Calculated properties

Q: What does r2SCAN + spin-orbit coupling give for CaCu(CO3)2 in P-1?
A: The spin magnetisation is 0.11 T.

Q: What does r2SCAN + spin-orbit coupling give for Fe2NiZn in P4mm?
A: The spin magnetisation is 1.48 T.